DFT results

r²SCAN gives AuCuPt2 (R-3m) a total DOS at the Fermi energy calculated with SOC of 0.46 per eV per atom. r²SCAN predicts that Y2Au2In3 (C2/m) has a hyperbolic bandwidth of 0.00 eV and an absorptive part ε2 of the interband dielectric function averaged from 800 to 2500 nm of 45. r²SCAN gives Mg6N4O5Ti3 (P-3m1) a lowest of the three principal plasma energies of 0.00 eV, an ωp,mid/ωp,max (principal values) of 1, a flat-surface solar absorptance of 60 %, a light transmittance τv of a layer of thickness 200 nm under daylight illumination of 20 %, a −ε′/ε″ (555 nm) of 0.00 and a spectral reflectance at 555 nm of 9 %. r²SCAN gives K2Pd3US6 (Fmmm) a U magnetic moment of 1.80 μ_B.